Calculated properties

Co$_3$Ru [#166] was studied in rSCAN (remark: another spin order may be lower), where its magnetic moment equals 6.18 μB per formula unit.

Within GGA-PBE, Co3Ir [P63/mmc] is found to have a magnetic moment of 4.94 μB per formula unit.

ReTa$_3$Bi$_{12}$O$_{28}$ [#1] was studied in HSE06 (remark: the magnetic order is undecided), where its net magnetic moment equals 2.00 μB/formula unit.

Y5Ga3 [P4/ncc] was studied in r²SCAN, where its magnetic moment per formula unit equals 0.6 μB.

Within r²SCAN, RuY$_2$Ge$_2$ [#12] is found to have a net magnetic moment of 0.19 μB/formula unit.

Cu$_8$Bi$_{22}$YGdO$_{48}$ [#5] was studied in r2SCAN+U (remark: the magnetic order is undecided), where its magnetic moment per formula unit equals 7.00 μB.

BaBiO$_5$N [#8] was studied in r2SCAN+rVV10, where its net magnetic moment per formula unit equals 0.00 μB.

Within r²SCAN, CoPd12In3 [P4/mmm] is found to have a net moment of 0.00 μB/formula unit.

Bi2MoSbO8 [Cmmm] was studied in r2SCAN+U, where its total magnetic moment equals 0.00 μB/formula unit.

Within r²SCAN, Be$_2$Au$_2$Sc [#139] is found to have a net magnetic moment of 0.00 μB/formula unit.

Within rev-vdW-DF2, LiBiO2 [P4/nmm] is found to have a magnetic moment of 0.00 μB/formula unit.

FeNi6 [R-3] was studied in HSE06, where its magnetic moment equals 8.10 μB/formula unit.

Within r2SCAN+rVV10, IrN$_3$F$_2$ [#43] is found to have a net moment per formula unit of 0.00 μB.

Within rev-vdW-DF2, As$_{15}$NF$_{80}$ [#187] is found to have a magnetic moment of 0.00 μB per formula unit.

Within r²SCAN, Nb$_3$S$_7$ [#174] (remark: the magnetic order is undecided) is found to have a net magnetic moment of 0.00 μB per formula unit.

Within r2SCAN+rVV10, Al$_2$AsP [#115] is found to have a magnetic moment per formula unit of 0.00 μB.

Within r²SCAN, Co$_3$GeSi$_5$ [#44] is found to have a net magnetic moment of 0.00 μB per formula unit.

VZr$_2$SSe$_5$ [#156] was studied in LDA (remark: another spin order may be lower), where its total spin moment per formula unit equals 1.11 μB.

CoNaF$_4$ [#65] was studied in GGA-PBEsol (remark: another spin order may be lower), where its total magnetic moment equals 4.00 μB/formula unit.

Within r²SCAN, hexagonal Li$_2$O$_2$ [#194] is found to have a net moment of 0.00 μB/formula unit.

Ir2HfIn [Fm-3m] was studied in GGA-PBEsol, where its magnetic moment per formula unit equals 0.00 μB.

Within vdW-DF-cx, Pt$_2$Ni$_3$Rh$_3$Ag [#8] (remark: another spin order may be lower) is found to have a total spin moment per formula unit of 3.82 μB.

Within HSE06+D3, ScSbO$_3$ [#62] is found to have a net magnetic moment of 0.00 μB per formula unit.

Within HSE06, TaMoO4 [I41md] is found to have a net magnetic moment of 0.00 μB per formula unit.

RuTlTeO6 [P312] was studied in HISS (remark: other calculations of this phase find no net moment), where its net moment equals 1.04 μB/formula unit.

Fe$_3$TiZr$_2$ [#166] was studied in PBEsol+SOC (remark: doubtful: the result may owe much to the strain of another method's geometry; another spin order may be lower), where its magnetic moment equals 3.15 μB/formula unit.

Mn$_2$ZnO$_4$ [#141] was studied in PBE+U (remark: not the ground state), where its total magnetic moment equals 8.00 μB/formula unit.

Within r²SCAN, Cu$_2$BaS$_2$ [#12] is found to have a net magnetic moment per formula unit of 0.00 μB.

Ba6RuO8 [I4/mmm] was studied in r²SCAN (remark: the magnetic order is undecided), where its total spin moment per formula unit equals 2.01 μB.

Li3NiCu2Al3 [P-62m] was studied in GGA-PBE, where its net magnetic moment per formula unit equals 0.00 μB.

PbK$_2$Cl$_6$ [#14] was studied in HSEsol, where its total spin moment equals 0.00 μB/formula unit.

Th$_2$AsON [#156] was studied in HSE06, where its net moment per formula unit equals 0.00 μB.